{"formula": "orthorhombic KVF4", "sg": "Pnma, #62", "xc": "r2SCAN+U", "volume [Å³/atom]": 15.0}